OFR2 run on MgY3N (Pm-3m) finished: unit cell volume (Z = 1) = 113.4 Å³
PET-OMAD-S (machine-learned potential) run on Ti2WCN2 (Imm2) finished: volume of the conventional unit cell (12 atoms) = 116.2 Å³
r²SCAN+U+rVV10 run on orthorhombic Mn₂Sr₂O₅ (Pbam, no. 55) finished: unit cell volume (Z = 2) = 223.9 Å³
PBEsol run on hexagonal GeSiO₄ (P6₃, no. 173) finished: conventional cell volume = 198.7 Å³, number of atoms in the cell = 12
rev-vdW-DF2 run on tetragonal PbHfO₄ (I4₁/a, no. 88) finished: conventional cell volume (24 atoms) = 290.4 Å³
PET-OMat-S (machine-learned potential) run on rock-salt YN (Fm-3m) finished: unit cell volume = 117.9 Å³, number of formula units Z = 4, volume per atom = 14.74 Å³
r2SCAN run on VCu2Ga5 (I4/mmm) finished: volume of the conventional unit cell = 227.4 Å³, number of atoms in the cell = 16, volume per atom = 14.21 Å³
Stillinger-Weber (force field) run on orthorhombic Zn₂CdSeTe₂ (C222, no. 21) (remark: doubtful: it relaxed to a cell whose proportions differ from the given one's by over 8%) finished: conventional cell volume (12 atoms) = 313.7 Å³, volume per atom = 26.14 Å³
HSEsol run on hexagonal MgCsAs (P6₃/mmc, no. 194) finished: unit cell volume (6 atoms) = 201.5 Å³
HSE06 run on rhombohedral Ti₃La₄O₁₂ (R3̄, no. 148) finished: unit cell volume (hexagonal axes) = 696.5 Å³, number of atoms in the cell = 57, volume per atom = 12.22 Å³
PBEsol run on orthorhombic Ru₃VTa₂Si₃ (Amm2, no. 38) finished: unit cell volume = 252.9 Å³, number of atoms in the cell = 18
HSE06 run on monoclinic BaSbO₃ (C2/m, no. 12) finished: cell volume = 302.9 Å³, number of atoms in the cell = 20